| Formula | Symmetry | Theory | Result |
|---|---|---|---|
| WNbS4 | #6 | r²SCAN+rVV10 | worst-axis ρ_0λ 891 ×10⁻¹⁶ Ω m² |
| Bi3EuO4Cl3 | #107 | r²SCAN+rVV10 | worst-axis ρ_0λ 953 ×10⁻¹⁶ Ω m²; spin polarization of the current -3 % |
| Ag5SF2 | Cm | DFT-r2SCAN | worst-axis ρ_0λ 254 ×10⁻¹⁶ Ω m² |
| La4AuZn3 | P4/mmm | DFT-r2SCAN | worst-axis ρ_0λ 28.6 ×10⁻¹⁶ Ω m² |
| CaPt2Ge3 | C2/m | DFT-r2SCAN | worst-axis ρ_0λ 55.3 ×10⁻¹⁶ Ω m² |
| Ga2Pd13 | #2 | DFT-r2SCAN | worst-axis ρ_0λ 15.2 ×10⁻¹⁶ Ω m² |
| ZnNi6Cr | #123 | DFT-r2SCAN | worst-axis ρ_0λ 23.0 ×10⁻¹⁶ Ω m²; spin polarization of the current 0.0 % |
| Sc2MnFeSi2C | Cm | DFT-r2SCAN | worst-axis ρ_0λ 66.0 ×10⁻¹⁶ Ω m² |
| PbAcCu2F8 | I-4 | r²SCAN+U | worst-axis ρ_0λ 147 ×10⁻¹⁶ Ω m²; spin polarization of the current -100 % |
| PdNiAs4 | #14 | DFT-r2SCAN | worst-axis ρ_0λ 46.5 ×10⁻¹⁶ Ω m² |
| Ti6C2ON3 | #12 | DFT-r2SCAN | worst-axis ρ_0λ 27.6 ×10⁻¹⁶ Ω m² |
| GaRh4La2Ge3 | #115 | DFT-r2SCAN | worst-axis ρ_0λ 43.8 ×10⁻¹⁶ Ω m² |
| CuMnLaP2 | #119 | DFT-r2SCAN | worst-axis ρ_0λ 55.0 ×10⁻¹⁶ Ω m² |
| CoTi2Ge2 | #12 | DFT-r2SCAN | worst-axis ρ_0λ 34.0 ×10⁻¹⁶ Ω m² |
| AuGeBi | #5 | r²SCAN+rVV10 | worst-axis ρ_0λ 291 ×10⁻¹⁶ Ω m² |
| CaIrPdGe2 | I-4m2 | DFT-r2SCAN | worst-axis ρ_0λ 18.5 ×10⁻¹⁶ Ω m² |
| Ga3Ni2Y | #63 | DFT-r2SCAN | worst-axis ρ_0λ 20.8 ×10⁻¹⁶ Ω m² |
| Sn3Ag3Ca | #148 | DFT-r2SCAN | worst-axis ρ_0λ 52.7 ×10⁻¹⁶ Ω m² |
| Ba6PTe2I3 | #12 | r²SCAN+rVV10 | worst-axis ρ_0λ 41.7 ×10⁻¹⁶ Ω m² |
| Ga11RhSr | #12 | DFT-r2SCAN | worst-axis ρ_0λ 20.3 ×10⁻¹⁶ Ω m² |
| Ti3C2Sb | #194 | DFT-r2SCAN | worst-axis ρ_0λ 37.1 ×10⁻¹⁶ Ω m² |
| AlDy | #57 | DFT-r2SCAN | worst-axis ρ_0λ 50.0 ×10⁻¹⁶ Ω m² |
| PdLaSi2 | #63 | DFT-r2SCAN | worst-axis ρ_0λ 26.6 ×10⁻¹⁶ Ω m² |
| SrAg8Zn4 | I4/mmm | DFT-r2SCAN | worst-axis ρ_0λ 12.6 ×10⁻¹⁶ Ω m² |
| Sr2MgAu2Zn | Ibam | DFT-r2SCAN | worst-axis ρ_0λ 31.7 ×10⁻¹⁶ Ω m² |
| TbRuGe | Pnma | DFT-r2SCAN | worst-axis ρ_0λ 28.9 ×10⁻¹⁶ Ω m² |
| PtNi3Sr2Sb4 | #115 | DFT-r2SCAN | worst-axis ρ_0λ 27.5 ×10⁻¹⁶ Ω m² |
| GaFe5 | #12 | DFT-r2SCAN | worst-axis ρ_0λ 11.1 ×10⁻¹⁶ Ω m²; spin polarization of the current 63 % |